{"formula": "Hf2ZrC3", "sg": "No. 10", "xc": "PET-OMat-S (machine-learned potential)", "unit cell volume (12 atoms) [Å³]": 152.5}
{"formula": "WICl2", "sg": "No. 63", "xc": "r²SCAN+U+rVV10", "conventional cell volume [Å³]": 482.2, "number of atoms in the cell": 16}
{"formula": "L12 Ni3Pd", "xc": "PBEsol", "conventional cell volume [Å³]": 46.11, "number of formula units Z": 1}
{"formula": "Au6Bi3Te2Se", "sg": "No. 8", "xc": "r²SCAN", "volume of the conventional unit cell [Å³]": 589.2, "number of atoms in the cell": 24}
{"formula": "TiMo3Si8", "sg": "No. 6", "xc": "PBEsol", "cell volume V (Z = 1) [Å³]": 169.3, "volume per atom [Å³]": 14.11}
{"formula": "In2Pa2Se5", "sg": "No. 64", "xc": "r²SCAN+rVV10", "cell volume V (Z = 4) [Å³]": 985.7, "volume per atom [Å³]": 27.38}
{"formula": "YCoRu2Ga4", "sg": "R-3m", "xc": "r²SCAN", "unit cell volume (hexagonal axes) [Å³]": 378.0, "number of formula units Z": 3, "volume per atom [Å³]": 15.75}
{"formula": "Ca2ScNbO6", "sg": "No. 123", "xc": "MACE-MPA-0 (machine-learned potential)", "volume of the conventional unit cell [Å³]": 132.9, "number of formula units Z": 1}
{"formula": "CdZnO2", "sg": "No. 115", "xc": "PBE", "cell volume [Å³]": 57.71, "number of atoms in the cell": 4, "volume per atom [Å³]": 14.43}
{"formula": "Rb3GaP2O8", "sg": "No. 12", "xc": "r²SCAN", "unit cell volume [Å³]": 397.1, "number of atoms in the cell": 28}
{"formula": "Zr2VCo2IrGeBi2", "sg": "No. 44", "xc": "r²SCAN", "cell volume [Å³]": 337.1, "number of formula units Z": 2}
{"formula": "Hf3RuGa2", "sg": "P4/mmm", "xc": "LDA", "unit cell volume (Z = 1) [Å³]": 101.2}
{"formula": "LiHoO2", "sg": "No. 166", "xc": "r²SCAN0", "cell volume (hexagonal axes) [Å³]": 144.1, "number of atoms in the cell": 12}
{"formula": "cubic Sc2O3", "xc": "HSE06", "volume of the conventional unit cell [Å³]": 947.2, "number of formula units Z": 16}
{"formula": "Sc2AlSiGe", "sg": "No. 44", "xc": "HSE06", "volume of the conventional unit cell [Å³]": 179.8, "number of formula units Z": 2, "volume per atom [Å³]": 17.98}
{"formula": "TaIrGe", "sg": "No. 189", "xc": "r²SCAN", "volume of the unit cell (Z = 3) [Å³]": 139.6}
{"formula": "ZrIn", "sg": "No. 62", "xc": "PBEsol", "conventional cell volume [Å³]": 180.6, "number of formula units Z": 4, "volume per atom [Å³]": 22.57}
{"formula": "MgGa2GeN4", "sg": "Amm2", "xc": "PBEsol", "cell volume [Å³]": 186.6, "number of atoms in the cell": 16}
{"formula": "PbHg3ZnTe5", "sg": "No. 160", "xc": "r²SCAN", "cell volume V (hexagonal axes, 30 atoms) [Å³]": 1087}
{"formula": "TaWSi2C4", "sg": "No. 8", "xc": "PBEsol", "cell volume [Å³]": 188.3, "number of formula units Z": 2}
{"formula": "hcp Pd", "sg": "No. 194", "xc": "PET-OMAD-S (machine-learned potential)", "unit cell volume [Å³]": 29.20, "number of atoms in the cell": 2}
{"formula": "Mo4SeS7", "sg": "No. 186", "xc": "r²SCAN", "unit cell volume (24 atoms) [Å³]": 465.1, "volume per atom [Å³]": 19.38}
{"formula": "ScNb2Si2", "sg": "No. 127", "xc": "r²SCAN+SOC", "volume of the conventional unit cell (Z = 2) [Å³]": 164.3}
{"formula": "Cu2SiS3", "sg": "No. 36", "xc": "r²SCAN", "cell volume V (Z = 4) [Å³]": 418.8}
{"formula": "alpha-Sb5O7I", "xc": "r²SCAN+rVV10", "unit cell volume (52 atoms) [Å³]": 987.5, "volume per atom [Å³]": 18.99}
{"formula": "Hf3SiN2", "sg": "P63/mmc", "xc": "r²SCAN", "unit cell volume [Å³]": 163.9, "number of formula units Z": 2}
{"formula": "GaB4As5", "sg": "Cm", "xc": "LDA", "volume of the unit cell [Å³]": 295.3, "number of formula units Z": 2, "volume per atom [Å³]": 14.76}
{"formula": "Ge20Si3", "sg": "No. 223", "xc": "r²SCAN", "conventional cell volume [Å³]": 1163, "number of formula units Z": 2, "volume per atom [Å³]": 25.28}
{"formula": "CsAgTe", "sg": "P-1", "xc": "r²SCAN+rVV10", "unit cell volume (18 atoms) [Å³]": 693.4}
{"formula": "KNaLi12S7", "sg": "P-6", "xc": "r²SCAN+rVV10", "unit cell volume [Å³]": 327.4, "number of atoms in the cell": 21, "volume per atom [Å³]": 15.59}
{"formula": "In4S3", "sg": "No. 58", "xc": "r²SCAN+rVV10", "unit cell volume [Å³]": 709.2, "number of formula units Z": 4}
{"formula": "BaPbTi2O6", "sg": "I4mm", "xc": "HSEsol", "unit-cell volume (Z = 2) [Å³]": 248.6, "volume per atom [Å³]": 12.43}